Computed values

Compound  Space group  System  Method  Result
La2ZnSn  P21/m  -  DFT-r2SCAN  states at the Fermi level 0.63 per eV per atom
MgFeInO4  #74  -  r2SCAN+U  nearest neighbours (Fe–O) 1.92 Å; nearest neighbours (Mg–O) 2.09 Å; nearest neighbours (In–O) 2.15 Å
MnNi5  #65  -  MEAM (force field)  volume 11.2 Å³ per atom
rock salt magnesium selenide  #225  native selenium interstitial, in the growth that favours it most  r2SCAN with HSE06 band edges  formation energy with Fermi level in mid gap 2.56 eV